Task: estimate the PET-OMat-S (machine-learned potential) result for Ca2 Cu1 Ni2 (Immm).
Answer: cell volume 184.9 Å³ and number of atoms in the cell 10

Task: estimate the DFT-r2SCAN result for Sr2MgAlB3O9 (P63/m).
Answer: cell volume 328.0 Å³ and number of atoms in the cell 32

Q: What does HSE06+D3 give for GeSe2 (Ibam)?
A: The cell volume is 328.2 Å³, the number of formula units Z is 4 and the volume per atom is 27.35 Å³.

Q: What does DFT-r2SCAN give for rock-salt SrTe?
A: The cell volume (Z = 4) is 301.6 Å³.

Q: What does r2SCAN+rVV10 give for Na2 Pa1 Te3 (C2/m)?
A: The cell volume (Z = 4) is 774.0 Å³ and the volume per atom is 32.25 Å³.

Q: What does r2SCAN+rVV10 give for Br12 La7 Pt1 (R-3)?
A: The cell volume (hexagonal axes, 60 atoms) is 2095 Å³.

Q: What does rev-vdW-DF2 give for Br1 Hf2 I1 N2 (Pmm2)?
A: The cell volume is 134.6 Å³, the number of formula units Z is 1 and the volume per atom is 22.43 Å³.

Task: estimate the DFT-PBEsol result for ScVAlC (P-6m2).
Answer: cell volume 111.2 Å³, number of atoms in the cell 8 and volume per atom 13.90 Å³